Simulation summary

Ag(111)/Li3PO4(110) stack / r2SCAN+rVV10 (remark: this method failed a lab check: a work of adhesion's change between two substrates) / reversible work per unit area to separate the interface into two free surfaces 0.40 J m⁻² / adhesion work (no more than twice the surface energy of the metal) 0.40 J m⁻² / contact angle θ 133 degrees
Pd8SbSe2(100) slab [C2/m], 7.0 Å film / HISS (remark: doubtful: it includes the strain energy of another functional's geometry) / E_surf 0.48 J m⁻²
W6Mo intermetallic [R-3] / DFT-r2SCAN / formation energy per atom 0.00 eV atom⁻¹
Ag5Sn intermetallic [P-62m], +2% biaxial strain in the (0001) plane / DFT-PBEsol (remark: doubtful) / strain energy 7.601 meV per atom